Computed values

r²SCAN run on ReAl₂ (P6₂22) finished: unit cell volume (Z = 3) = 128.8 Å³, volume per atom = 14.31 Å³
GGA-PBEsol run on K₃ClI₂ (P-3m1) finished: conventional cell volume = 228.3 Å³, number of formula units Z = 1, volume per atom = 38.05 Å³
r²SCAN run on Ti₄Mn₃Al (R-3m) finished: unit cell volume (hexagonal axes) = 372.0 Å³, number of atoms in the cell = 24
rVV10 run on MoPd₂ (R-3m) finished: unit-cell volume (hexagonal axes, Z = 3) = 142.2 Å³, volume per atom = 15.80 Å³
GGA-PBE run on PbSnSSe (R3m) finished: unit cell volume (hexagonal axes, 12 atoms) = 330.9 Å³
r²SCAN run on Y₃NbO₇ (I2₁3) finished: volume of the unit cell (Z = 8) = 1166 Å³
HSE run on PuRh₃ (Pm-3m) finished: unit cell volume = 62.75 Å³, number of atoms in the cell = 4
r²SCAN+U run on NdCu3Ga4O12 (Im-3) finished: unit cell volume (40 atoms) = 393.6 Å³
r²SCAN run on HoBi₂RhO₆ (R3) finished: cell volume (hexagonal axes) = 421.5 Å³, number of atoms in the cell = 30, volume per atom = 14.05 Å³
r²SCAN run on Tm5ZrIr6 (Cmmm) finished: cell volume (Z = 2) = 447.8 Å³
PBEsol+D3 run on K₂SiGeH₆ (Pm) finished: unit cell volume = 149.1 Å³, number of formula units Z = 1, volume per atom = 14.91 Å³
r²SCAN run on ScTiRh₄Ge₄ (Cmmm) finished: unit cell volume = 324.2 Å³, number of formula units Z = 2
r²SCAN+rVV10 run on Rb2CrBr4 (I4/mmm) finished: unit-cell volume = 460.4 Å³, number of atoms in the cell = 14, volume per atom = 32.89 Å³
r²SCAN run on CaRh₄Bi₁₂ (Im-3) finished: unit-cell volume (34 atoms) = 932.3 Å³
PET-MAD-S 1.6+D3(BJ) (machine-learned potential) run on Li₂SrSnSe₄ (I-42m) finished: volume of the conventional unit cell (16 atoms) = 399.3 Å³
rev-vdW-DF2 run on TiTaSeTe₃ (P3m1) finished: conventional cell volume (Z = 1) = 155.5 Å³
r²SCAN+rVV10 run on Cr₂SnBi₄ (P-3m1) finished: unit cell volume (77 atoms) = 2131 Å³, volume per atom = 27.67 Å³
rVV10 run on hexagonal Sb₂Te (P-3m1) finished: unit cell volume = 303.0 Å³, number of formula units Z = 3
HSE12+SOC run on Cu3Au-type VIr₃ finished: unit cell volume (4 atoms) = 54.27 Å³
r²SCAN+D3(BJ) run on Cd₂Zn₃Al (R-3m) finished: unit cell volume (hexagonal axes, 18 atoms) = 307.0 Å³, volume per atom = 17.05 Å³
rev-vdW-DF2 run on W₄Se₅O₃ (Cm) finished: unit-cell volume = 420.4 Å³, number of atoms in the cell = 24, volume per atom = 17.52 Å³
HSE run on Zr₃Ti₃Ge₂As (P-62m) finished: cell volume V (Z = 1) = 159.9 Å³, volume per atom = 17.77 Å³
HISS run on V₂RhC (R3m) finished: unit cell volume (hexagonal axes, Z = 3) = 131.8 Å³, volume per atom = 10.98 Å³
GGA-PBEsol run on InSbSe4 (Cmmm) finished: unit-cell volume (12 atoms) = 329.9 Å³
GGA-PBEsol run on Ba2SrTi3O9 (Cmmm) finished: unit cell volume = 368.9 Å³, number of formula units Z = 2
vdW-DF3-opt2 run on rock-salt AgF (Fm-3m) finished: volume of the unit cell (8 atoms) = 120.3 Å³
MACE-MPA-0 (machine-learned potential) run on Hf₂MoWO₁₀ (Pm) finished: unit cell volume = 188.9 Å³, number of formula units Z = 1, volume per atom = 13.49 Å³
EAM (force field) run on Ti₂CuAl₃ (R-3m) (remark: doubtful: it relaxed to a cell whose proportions differ from the given one's by over 8%) finished: unit-cell volume (hexagonal axes) = 290.8 Å³, number of formula units Z = 3
r²SCAN run on RuCoSi4 (P4/mmm) finished: volume of the conventional unit cell = 81.60 Å³, number of atoms in the cell = 6
LDA run on Cd₂ScPd₂ (C2/m) finished: volume of the unit cell = 168.1 Å³, number of formula units Z = 2
HSE run on AgAlSeS (I212121) finished: volume of the unit cell (Z = 4) = 368.4 Å³
GGA-PBE run on LiMgAlAs₂ (P3m1) finished: unit cell volume (Z = 1) = 98.60 Å³, volume per atom = 19.72 Å³